First-principles data

| crystal | symmetry | functional | result |
|---|---|---|---|
| InB<sub>3</sub>N<sub>2</sub>P<sub>2</sub> | P3m1 | rev-vdW-DF2 | conventional cell volume 111.3 Å³; number of formula units Z 1 |
| ErIr3B | Pm-3m | r2SCAN | conventional cell volume 72.95 Å³; number of atoms in the cell 5 |